{"formula": "SrZr4N5", "sg": "C2/m", "xc": "r²SCAN", "mean surface energy of the equilibrium shape [J/m²]": 1.19, "share of the equilibrium shape on its main form of face [%]": 61, "flatness of the equilibrium shape": 1.08, "elongation of the equilibrium shape": 1.05, "sphericity of the equilibrium shape": 0.84, "formation energy of a 5 nm particle [eV per atom]": -1.596}